r2SCAN run on ScCrIr2Sb2 (Pmn21) finished: mean Bader charge on scandium atoms = 1.61 e, mean Bader charge on chromium atoms = 1.00 e, mean Bader charge on iridium atoms = -1.50 e, mean Bader charge on antimony atoms = 0.19 e
r2SCAN run on MgPdIn4 (I4/mcm) finished: mean Bader charge on magnesium atoms = 1.52 e, mean Bader charge on palladium atoms = -1.27 e, mean Bader charge on indium atoms = -0.06 e